r²SCAN run on V6SnSb in Pm-3, no. 200 finished: T_c assuming an effective Coulomb repulsion μ* of 0.10 = 15 K, T_c assuming an effective Coulomb repulsion μ* of 0.16 = 10 K
r²SCAN run on Na2OsO5 in Cc, no. 9 finished: energy separation ΔE to the next valence band = 0.00 eV
r²SCAN with hybrid band edges run on GaN covered by a-Al0.9Be0.1O0.88N0.38 (remark: a learned potential made the glass; this method failed a lab check: barrier for electrons) finished: conduction-edge offset (Al0.9Be0.1O0.88N0.38 relative to GaN) = 2.092 eV
r²SCAN run on ScCoAs2 in P4/nmm finished: site-resolved magnetic moment (Co) = 0.70 Bohr magnetons
r²SCAN run on Sc6GeS4 in Cmcm finished: ω_p = 2.22 eV, v_F,rms = 2.77 ×10⁵ m/s, interconnect figure of merit ρλ = 30.4 ×10⁻¹⁶ Ω m², min. plasma freq. = 1.78 eV, maximum Drude plasma frequency = 2.46 eV, ρλ along the most favorable axis = 25.2 ×10⁻¹⁶ Ω m²
r²SCAN+rVV10 run on Ca3YSb2 in Immm, no. 71 finished: main component V_zz of the EFG tensor at Y = 2.51 ×10²¹ V/m², yttrium electric field gradient (EFG) asymmetry parameter = 0.38, main component V_zz of the EFG tensor at Sb = 2.63 ×10²¹ V/m², antimony electric field gradient (EFG) asymmetry parameter = 0.87, abs(C_Q) for Sb = 34.5 MHz, Sb NQR frequency ν_NQR (highest line) = 9.33 MHz
PBEsol+DMFT run on Fe5Co4Ni in P4/m, no. 83 finished: largest screened d-shell local moment in the paramagnetic phase = 2.301 Bohr magnetons, largest unscreened (instantaneous) d-shell local moment = 2.606 Bohr magnetons
LAK run on Y2VRh3 in R-3m, no. 166 (remark: doubtful: it includes the strain energy of another functional's geometry) finished: formation energy per atom = -0.7 eV per atom
r²SCAN run on BaCoZnGa2 in P4/mmm, no. 123 finished: main component V_zz of the EFG tensor at Ga = -16.8 ×10²¹ V/m², gallium electric field gradient (EFG) asymmetry parameter = 0.10, abs(C_Q) for Ga = 69.5 MHz, Ga NQR frequency ν_NQR (highest line) = 34.8 MHz
r²SCAN run on Ta5W4Cu in P4/mmm, no. 123 finished: CIELAB lightness = 77, a* = 3, b* = 2, chroma C* = 3
r²SCAN run on NbW in Fd-3m, no. 227, under uniaxial strain of -3% in the [001] direction finished: lowest optical-branch frequency at the BZ center (negative for an imaginary mode) = 169.6 cm^-1
r²SCAN+U run on NiTeO4 in P21/c, no. 14 (remark: with a line 93% as strong at 464 cm⁻¹) finished: ν (strongest IR line) = 645 cm^-1